Computed values

PET-MAD-S 1.6 (machine-learned potential) run on FeSi-type osmium monosilicide finished: unit cell volume (Z = 4) = 107.5 Å³, volume per atom = 13.44 Å³
GGA-PBEsol run on tetragonal Co4GePt4 (I4/mmm) finished: cell volume V (18 atoms) = 233.3 Å³